Computed values

SevenNet-l3i5 (machine-learned potential) gives GeSi5 (space group P3m1) a unit cell volume (6 atoms) of 125.6 Å³. r2SCAN predicts that SnPbPt2 (space group P-6m2) has a volume of the conventional unit cell of 85.00 Å³ and a number of atoms in the cell of 4. LDA predicts that SnGa2In (space group Fm-3m) has a unit cell volume (16 atoms) of 347.9 Å³. PBEsol gives AlGaNAs (space group P1) a unit cell volume of 260.9 Å³, a number of atoms in the cell of 16 and a volume per atom of 16.31 Å³.